Simulation summary

Crystal & Space group & Method & Remark & Result \\
\hline
orthorhombic TaWO4 & #31 & PBEsol & - & cell volume 135.6 Å³; number of atoms in the cell 12 \\
orthorhombic Ag2InVF7 & #74 & PBE+U & - & unit cell volume 684.2 Å³; number of atoms in the cell 44 \\
monoclinic KBi2NbSe6 & #12 & SevenNet-l3i5 (machine-learned potential) & - & cell volume 1254 Å³; number of atoms in the cell 40 \\
Ca2InGaN2 & P4mm & HSE06 & - & conventional cell volume 102.7 Å³; number of formula units Z 1; volume per atom 17.12 Å³ \\
NaLi3(SO4)2 & P-3 & r2SCAN & - & unit cell volume (14 atoms) 146.4 Å³ \\
Mg2MnWN4 & Pmma & r2SCAN & - & volume of the conventional unit cell (Z = 2) 154.4 Å³ \\
hexagonal AlIn5N5As & #187 & r2SCAN+D3(BJ) & - & volume of the unit cell 199.8 Å³; number of formula units Z 1 \\
hexagonal CeFe2Zn3 & #191 & PET-OMat-S (machine-learned potential) & - & unit cell volume 96.86 Å³; number of atoms in the cell 6 \\
monoclinic bismuth tantalate & #8 & r2SCAN & - & unit cell volume 183.3 Å³; number of atoms in the cell 12; volume per atom 15.28 Å³ \\
rutile stannic oxide & - & r2SCAN & - & volume of the unit cell (Z = 2) 72.52 Å³; volume per atom 12.09 Å³ \\
orthorhombic dicalcium ferrite & #31 & r2SCAN+U & - & unit cell volume (18 atoms) 232.0 Å³; volume per atom 12.89 Å³ \\
K6Ag2IBr3 & C2 & r2SCAN & - & volume of the conventional unit cell (24 atoms) 943.7 Å³ \\
orthorhombic GaAl3N2As2 & #35 & rSCAN & - & volume of the conventional unit cell 252.9 Å³; number of formula units Z 2 \\
orthorhombic ScRe2CoB3 & #63 & r2SCAN & - & unit-cell volume (Z = 4) 291.2 Å³ \\
orthorhombic Hf4ZrN5 & #71 & MACE-MPA-0 (machine-learned potential) & - & volume of the conventional unit cell 235.4 Å³; number of formula units Z 2; volume per atom 11.77 Å³ \\
tetragonal BeMgSn2As4 & #121 & rVV10 & - & cell volume (16 atoms) 412.2 Å³; volume per atom 25.76 Å³ \\
chalcopyrite silver indium diselenide & #122 & PET-OMat-S (machine-learned potential) & - & unit-cell volume (Z = 4) 463.5 Å³ \\
hexagonal SrPd3Au2 & #191 & PBEsol & - & unit-cell volume 114.6 Å³; number of atoms in the cell 6 \\
Lu2CoZrO6 & Fm-3m & PBE & doubtful & unit-cell volume (Z = 4) 479.9 Å³ \\
rhombohedral Ga5P4Sb & #160 & PBEsol & - & volume of the conventional unit cell (hexagonal axes) 649.8 Å³; number of formula units Z 3 \\
Mg3Sc2Si3O12 & Ia-3d & r2SCAN & - & volume of the conventional unit cell 1664 Å³; number of formula units Z 8 \\
GaAl4P3As2 & Imm2 & PBE & - & cell volume V 438.0 Å³; number of formula units Z 2 \\
ZnSc2N2F2 & F-43m & PBE & - & volume of the conventional unit cell (Z = 8) 750.4 Å³; volume per atom 13.40 Å³ \\
tetragonal tin(II) selenide & #87 & PBEsol & - & volume of the unit cell 506.9 Å³; number of formula units Z 8 \\
tetragonal magnesium tin nitride & #115 & r2SCAN+rVV10 & - & unit cell volume (Z = 1) 55.12 Å³; volume per atom 13.78 Å³ \\
tetragonal ordered Ga0.125Al0.875As & #115 & PBE & - & volume of the conventional unit cell (16 atoms) 378.2 Å³ \\
rhombohedral Tl2PuTa3O12 & #166 & r2SCAN+U & - & conventional cell volume (hexagonal axes, 54 atoms) 878.0 Å³ \\
tetragonal SrMgSb & #139 & SevenNet-0+D3(BJ) (machine-learned potential) & - & conventional cell volume 347.5 Å³; number of atoms in the cell 12 \\
tetragonal HfNbCu & #129 & r2SCAN & - & volume of the conventional unit cell (Z = 2) 102.8 Å³; volume per atom 17.13 Å³ \\
trigonal Cs3Cu2HgF9 & #164 & r2SCAN & - & cell volume V (Z = 1) 239.2 Å³ \\
orthorhombic cobalt monophosphide & #61 & r2SCAN & - & unit cell volume (Z = 8) 189.8 Å³; volume per atom 11.86 Å³ \\
hexagonal KPt2Au3 & #191 & r2SCAN & - & cell volume 123.4 Å³; number of atoms in the cell 6 \\